Simulation summary

## Nb3Cr2Mn7 in R-3m
r2SCAN meta-GGA results
net magnetic moment: 8.56 μB per formula unit

## Co2MnSn in Fm-3m
optB88-vdW results
net magnetic moment: 5.03 μB per formula unit